{"compound": "PtBi2Te", "space_group": "R-3m", "method": "r²SCAN+rVV10", "E above hull [meV per atom]": 116, "cohesive energy of the solid [eV per atom]": 3.62, "electronic density of states at the Fermi level N(EF) [per eV per atom]": 0.48, "band-structure Sommerfeld coefficient γ_band [mJ/(mol K²)]": 4.52, "calculated density [g/cm^3]": 11.28, "spin-orbit-corrected formation energy per atom [eV per atom]": -0.099}
{"compound": "W2IrB2", "space_group": "Immm", "method": "DFT-r2SCAN", "E above hull [meV per atom]": 56, "cohesive energy of the solid [eV per atom]": 7.41, "electronic density of states at the Fermi level N(EF) [per eV per atom]": 0.36, "band-structure Sommerfeld coefficient γ_band [mJ/(mol K²)]": 4.25, "calculated density [g/cm^3]": 17.09, "spin-orbit-corrected formation energy per atom [eV per atom]": -0.298}
{"compound": "HfPt5Si", "space_group": "P4/mmm", "method": "DFT-r2SCAN", "E above hull [meV per atom]": 0.0, "cohesive energy of the solid [eV per atom]": 6.67, "electronic density of states at the Fermi level N(EF) [per eV per atom]": 0.15, "band-structure Sommerfeld coefficient γ_band [mJ/(mol K²)]": 2.38, "calculated density [g/cm^3]": 17.75, "spin-orbit-corrected formation energy per atom [eV per atom]": -0.997}
{"compound": "Pd3Au2Ga2", "space_group": "C2/m", "method": "PBEsol+DMFT", "γ [mJ/(mol K²)]": 5.229}
{"compound": "NiNa2CuO4", "space_group": "P2/m", "method": "PBEsol+DMFT", "γ [mJ/(mol K²)]": 27.032}
{"compound": "Cu2BeGeTe4", "space_group": "I-4", "method": "r²SCAN+rVV10", "Cv(50 K) [J/(mol K)]": 72.8, "Cv(100 K) [J/(mol K)]": 130.4, "Cv(200 K) [J/(mol K)]": 172.0, "Cv(298 K) [J/(mol K)]": 185.6, "Cv(600 K) [J/(mol K)]": 196.0, "Cv(1000 K) [J/(mol K)]": 198.4}
{"compound": "C:H glass (27 at.% H, mass density 2.521 g cm⁻³)", "method": "r²SCAN+rVV10", "remark": "a learned potential made the glass; the glass is under strong stress", "S_vib at T = 300 K [k_B per atom]": 0.463, "E_ZPE [meV per atom]": 214}
{"compound": "Ta2Ru", "space_group": "I4/mmm", "method": "DFT-r2SCAN", "lowest zone-center optical phonon frequency (negative if imaginary) [cm⁻¹]": 145.4, "αV/3 (300 K) [ppm/K]": 5.982, "macroscopic Grüneisen parameter at 300 K": 1.837, "molar heat capacity at constant pressure and 300 K [J/(mol K)]": 73.98, "S(298.15 K) [J/(mol K)]": 108.00}
{"compound": "Pd3Se4", "space_group": "Fd-3m", "method": "DFT-r2SCAN", "E above hull [meV per atom]": 36, "cohesive energy of the solid [eV per atom]": 3.53, "electronic density of states at the Fermi level N(EF) [per eV per atom]": 0.46, "band-structure Sommerfeld coefficient γ_band [mJ/(mol K²)]": 7.56, "calculated density [g/cm^3]": 7.19}
{"compound": "Nb2Ni2Pd", "space_group": "P4/mbm", "method": "DFT-r2SCAN", "E above hull [meV per atom]": 67, "cohesive energy of the solid [eV per atom]": 5.48, "electronic density of states at the Fermi level N(EF) [per eV per atom]": 0.97, "band-structure Sommerfeld coefficient γ_band [mJ/(mol K²)]": 11.40, "calculated density [g/cm^3]": 9.44}
{"compound": "Co4Pt5Cd", "space_group": "P4/mmm", "system": "in the unit cell of Co4Pt5Zn", "method": "PBEsol+DMFT", "γ [mJ/(mol K²)]": 141.3}
{"compound": "CeAg2UO2Se2", "space_group": "P4mm", "method": "DFT-r2SCAN", "E above hull [meV per atom]": 114, "cohesive energy of the solid [eV per atom]": 5.24, "electronic density of states at the Fermi level N(EF) [per eV per atom]": 0.24, "band-structure Sommerfeld coefficient γ_band [mJ/(mol K²)]": 4.48, "calculated density [g/cm^3]": 8.43, "spin-orbit-corrected formation energy per atom [eV per atom]": -1.980}
{"compound": "Ca2Al3Ge", "space_group": "R-3m", "method": "DFT-r2SCAN", "E above hull [meV per atom]": 53, "cohesive energy of the solid [eV per atom]": 3.55, "electronic density of states at the Fermi level N(EF) [per eV per atom]": 0.38, "band-structure Sommerfeld coefficient γ_band [mJ/(mol K²)]": 5.46, "calculated density [g/cm^3]": 3.13}
{"compound": "amorphous Ti68Nb18Al14 oxide", "method": "r²SCAN+rVV10", "remark": "a learned potential made the glass", "S_vib at T = 300 K [k_B per atom]": 2.03, "E_ZPE [meV per atom]": 76.2}
{"compound": "CuRhAsO6", "space_group": "P-31c", "method": "DFT-r2SCAN", "Cv(50 K) [J/(mol K)]": 17.1, "Cv(100 K) [J/(mol K)]": 56.7, "Cv(200 K) [J/(mol K)]": 124.2, "Cv(298 K) [J/(mol K)]": 164.7, "Cv(600 K) [J/(mol K)]": 206.1, "Cv(1000 K) [J/(mol K)]": 217.8}
{"compound": "Al2CTe", "space_group": "I-42d", "method": "DFT-r2SCAN", "Cv(50 K) [J/(mol K)]": 14.8, "Cv(100 K) [J/(mol K)]": 37.2, "Cv(200 K) [J/(mol K)]": 64.8, "Cv(298 K) [J/(mol K)]": 78.4, "Cv(600 K) [J/(mol K)]": 93.2, "Cv(1000 K) [J/(mol K)]": 97.2}